Computed values

NaBiTi₂O₆ (space group P4mm) by DFT-PBEsol (remark: doubtful: it relaxed to a cell whose proportions differ from the given one's by over 8%) → cell volume V (Z = 1) 121.8 Å³, volume per atom 12.18 Å³
Pt₂Cu (space group Fd3̄m) by DFT-PBEsol → cell volume V (Z = 8) 382.2 Å³, volume per atom 15.93 Å³
MoReSe4 (space group P-6m2) by rev-vdW-DF2 → cell volume V (6 atoms) 121.6 Å³
Zn₂GaSbN₄ (space group I4̄) by DFT-r2SCAN → cell volume V (Z = 2) 199.0 Å³, volume per atom 12.44 Å³
Ba₂Cd₂As₃ (space group C2/m) by r2SCAN+rVV10 → cell volume V 802.2 Å³, number of atoms in the cell 28
brookite TiO₂ by r2SCAN0 → cell volume V 251.9 Å³, number of formula units Z 8, volume per atom 10.49 Å³
Rh by DFT-PBEsol → cell volume V (4 atoms) 54.14 Å³, volume per atom 13.53 Å³
naquite (FeSi) by DFT-r2SCAN → cell volume V (8 atoms) 85.45 Å³
ScAlO3 (space group R3c) by PET-MAD-S 1.6 (machine-learned potential) → cell volume V (hexagonal axes, Z = 6) 293.8 Å³
Mo (space group Im-3m) by BLYP → cell volume V 32.96 Å³, number of atoms in the cell 2
Ga₂SnS₅ (space group Imm2) by DFT-r2SCAN → cell volume V (16 atoms) 383.5 Å³
Be₃P₂ (space group Ibam) by DFT-r2SCAN → cell volume V 272.0 Å³, number of atoms in the cell 20
YTlGe (space group Cmcm) by DFT-PBE → cell volume V 293.2 Å³, number of formula units Z 4
LiBi₃O₈ (space group C2/m) by DFT-PBEsol → cell volume V (24 atoms) 330.2 Å³
YbPbTe₂ (space group R3̄m) by DFT-PBEsol → cell volume V (hexagonal axes, 12 atoms) 385.2 Å³
DyZrV₂Ga₂ (space group Amm2) by DFT-PBE → cell volume V 435.4 Å³, number of atoms in the cell 24
ScPtZn (space group P-62m) by PET-OMAD-S (machine-learned potential) → cell volume V (9 atoms) 151.6 Å³
InGa₂AlP₄ (space group P4̄2m) by PBEsol+D3(BJ) → cell volume V 166.6 Å³, number of atoms in the cell 8
Mg₂Co₂Si (space group P4/mbm) by DFT-r2SCAN → cell volume V (10 atoms) 142.8 Å³, volume per atom 14.28 Å³
LaZrPt₂Ge₂ (space group P3̄m1) by MS-B86bl → cell volume V (6 atoms) 119.6 Å³
Pb₂LaBiO₆ (space group P4/mmm) by SevenNet-0 (machine-learned potential) → cell volume V 176.5 Å³, number of formula units Z 1
GaB₂N₃ (space group P3m1) by DFT-r2SCAN → cell volume V 92.03 Å³, number of formula units Z 2
Na₄BaSb₂ (space group R3̄m) by PET-OMat-S+D3(BJ) (machine-learned potential) → cell volume V (hexagonal axes) 635.9 Å³, number of formula units Z 3
Zn₂SnO₄ (space group Cmmm) by rigid-ion Morse (force field) → cell volume V 162.6 Å³, number of formula units Z 2
PdS (space group P4₂/mmc) by DFT-PBEsol → cell volume V (Z = 2) 73.51 Å³, volume per atom 18.38 Å³
Hf₃Zr₃FeBi₂ (space group P6̄2m) by SevenNet-l3i5 (machine-learned potential) → cell volume V (9 atoms) 197.4 Å³
Cu₄Si (space group I4/m) by HISS → cell volume V (10 atoms) 118.8 Å³
SrGeF6 (space group Fm-3m) by r2SCAN-L → cell volume V (Z = 4) 597.0 Å³
BaAu₂GaGe (space group I4̄m2) by DFT-HSE06 → cell volume V 233.1 Å³, number of formula units Z 2, volume per atom 23.31 Å³
Sc₂GaN₃ (space group Cmc2₁) by DFT-PBEsol → cell volume V 298.2 Å³, number of atoms in the cell 24, volume per atom 12.43 Å³
CdZn₃Te₄ (space group P4̄3m) by DFT-HSE06 → cell volume V 244.3 Å³, number of formula units Z 1
Mg₂Y₃Lu (space group P4/mmm) by DFT-PBEsol → cell volume V (Z = 1) 165.2 Å³